DFT results

1. Ir6PdSn4 in P3m1: DFT (PBEsol) unit-cell volume (11 atoms) 186.8 Å³, volume per atom 16.98 Å³
2. Bi2CoTi4 in I4/mcm: DFT (PBE) unit-cell volume (Z = 4) 546.8 Å³
3. GaGeAs in R-3m: r²SCAN+SOC unit-cell volume (hexagonal axes, Z = 6) 413.4 Å³
4. CaMg(CO3)2 in P-4n2: r2SCAN meta-GGA unit-cell volume 242.0 Å³, number of atoms in the cell 20, volume per atom 12.10 Å³
5. AgCPt in P-3m1: r2SCAN meta-GGA unit-cell volume 82.44 Å³, number of formula units Z 2
6. L12 AlCu3: optB88-vdW unit-cell volume 50.05 Å³, number of formula units Z 1, volume per atom 12.51 Å³
7. Pb3SeTe2 in P-3m1: DFT-LDA unit-cell volume (Z = 1) 181.8 Å³
8. GaIn3S6 in R3: r²SCAN+D3(BJ)-ATM unit-cell volume (hexagonal axes) 630.0 Å³, number of formula units Z 3, volume per atom 21.00 Å³
9. V2Al3 in C2/m: r²SCAN+SOC unit-cell volume (Z = 2) 143.4 Å³
10. In4Pd5Tb in C2/m: DFT (PBE) unit-cell volume 374.6 Å³, number of atoms in the cell 20
11. Zr6MnBi2 in P-62m: r²SCAN+rVV10 unit-cell volume 201.7 Å³, number of formula units Z 1, volume per atom 22.41 Å³
12. N2RuTa in Pmma: r2SCAN meta-GGA unit-cell volume 81.45 Å³, number of atoms in the cell 8